Simulation summary

r²SCAN predicts that Ag2Cr3TaS8 (P1) has a unit cell volume (Z = 2) of 586.9 Å³ and a volume per atom of 20.96 Å³.
MS1 gives fluorite-type lead dioxide a unit cell volume of 154.0 Å³ and a number of formula units Z of 4.